Task: estimate the DFT-r2SCAN result for V12Rh3Pt (Pmmm).
Answer: imaginary part of the dielectric constant due to interband transitions at 0.5 eV 101, imaginary part of the dielectric constant due to interband transitions at 0.75 eV 86, imaginary part of the dielectric constant due to interband transitions at 1 eV 52, imaginary part of the dielectric constant due to interband transitions at 1.25 eV 54, imaginary part of the dielectric constant due to interband transitions at 1.5 eV 61 and imaginary part of the dielectric constant due to interband transitions at 2 eV 40

Task: estimate the r²SCAN+U result for triclinic Cr₃SbP₆O₂₄ (P1).
Answer: average Bader charge of Cr 2.25 e, average Bader charge of Sb 3.28 e, average Bader charge of P 3.91 e and average Bader charge of O -1.40 e

Q: What does DFT-r2SCAN give for AuRh2S4 (Fd-3m)?
A: The reflectivity at 450 nm is 46 %, the reflectivity at 550 nm is 43 %, the reflectivity at 633 nm is 41 % and the reflectivity at 650 nm is 43 %.

Task: estimate the r²SCAN+U result for orthorhombic NiMgLa₂O₅ (Pnma).
Answer: volume per atom 14 Å^3/atom

Task: estimate the DFT-r2SCAN result for hexagonal AlZnBa (P6̄m2).
Answer: net magnetization 0.1 μB per atom

Q: What does DFT-PBEsol give for tetragonal CaSr₂GeO (P4/mmm)?
A: The highest Γ-point phonon frequency of the simulation cell is 374.4 cm⁻¹.

Task: estimate the r²SCAN+U result for Ca3Co(SeO3)4 (I41/a).
Answer: calculated electronic band gap 3.7 eV

Task: estimate the r²SCAN with HSE06 band edges result for a Ni(Ti) center in monoclinic lead titanate (C2/c) (4e Wyckoff site, (x, y, z) = (0, 0.7, 0.25)) (remark: further charges may be stable).
Answer: emission FWHM at room temperature for electron capture in charge state -1 0.66 eV

Task: estimate the DFT-r2SCAN result for cubic Sc₄P₃ (I4̄3d).
Answer: unscreened Drude ħω_p 2.64 eV, lowest bulk plasmon energy 17.58 eV, α_s (opaque sample) 53 %, visible light transmittance of a 10 nm film 41 % and average imaginary part of the interband relative permittivity (800–2500 nm) 21

Task: estimate the r²SCAN shifted to the HSE06 gap result for MgB2O4 (Pbcn).
Answer: refractive index along the a axis at 589 nm 1.66, refractive index along the b axis at 589 nm 1.64 and refractive index along the c axis at 589 nm 1.57
Measurements on MgB2O4 (phase not stated) find a refractive index of 1.605 (at 589 nm, least principal value).

Task: estimate the r²SCAN+U+rVV10 result for monoclinic In₂MnCl₂F₂ (C2/m).
Answer: largest sphere-integrated spin magnetisation 4.19 μ_B

Task: estimate the DFT-r2SCAN result for tetragonal BiCu₂Sc₅ (I4/mcm).
Answer: unscreened plasma frequency 1.88 eV, rms electron group velocity at E_F 1.58 ×10⁵ m/s, bulk resistivity × electron mean free path 25.1 ×10⁻¹⁶ Ω m², lowest Drude plasma frequency 1.60 eV, ħω_p (max) 2.35 eV and electrical resistivity times electron mean free path (ρ·λ) for transport along the best axis 17.9 ×10⁻¹⁶ Ω m²